First-principles data

PBEsol gives SrIr2Ge2 [Fmmm] a unit cell volume (Z = 4) of 371.8 Å³.

r2SCAN-L predicts that Ni9ZnBi2 [P4/mmm] has a unit cell volume of 155.7 Å³ and a number of formula units Z of 1.

MACE-MPA-0 (machine-learned potential) gives Sc2InS [R3m] a conventional cell volume (hexagonal axes, 12 atoms) of 253.6 Å³ and a volume per atom of 21.13 Å³.

r²SCAN gives LiNCO [R3m] a unit cell volume (hexagonal axes) of 129.2 Å³ and a number of formula units Z of 3.

r2SCAN+rVV10 predicts that Rb3OsCl8 [P6_3mc] has a conventional cell volume (24 atoms) of 689.0 Å³.

PET-OMAD-S (machine-learned potential) predicts that HfTaCN [P4/mmm] has a volume of the conventional unit cell (Z = 1) of 44.71 Å³ and a volume per atom of 11.18 Å³.

HISS predicts that AuAgIn3Sn [Pmm2] has a unit cell volume of 145.7 Å³ and a number of atoms in the cell of 6.

SevenNet-0 (machine-learned potential) predicts that HfNi2Sb [Fm-3m] has a unit cell volume (16 atoms) of 247.2 Å³.

PBEsol gives Hf3GeN2 [P6_3/mmc] a unit cell volume of 163.2 Å³ and a number of formula units Z of 2.

PET-OMAD-S+D3(BJ) (machine-learned potential) gives Zn6TeS2Se3 [C2] a volume of the unit cell (24 atoms) of 513.4 Å³.

Stillinger-Weber (force field) predicts that CdS [R3m] has a cell volume V (hexagonal axes) of 446.9 Å³, a number of formula units Z of 9 and a volume per atom of 24.83 Å³.

PET-MAD-S 1.6 (machine-learned potential) predicts that GeSi3 [Pmm2] has a cell volume V of 166.2 Å³ and a number of atoms in the cell of 8.

r²SCAN predicts that TlLuF6 [R-3] has a unit-cell volume (hexagonal axes) of 410.4 Å³ and a number of atoms in the cell of 24.

r²SCAN gives BaMg2P2 [Pnma] a unit cell volume (Z = 4) of 486.8 Å³.

r2SCAN+D4 predicts that CrCl2 (chromium dichloride) [Pnnm] has a unit-cell volume (6 atoms) of 134.4 Å³ and a volume per atom of 22.40 Å³.

r²SCAN predicts that LaZnC [C2/m] has a conventional cell volume of 244.0 Å³ and a number of atoms in the cell of 12.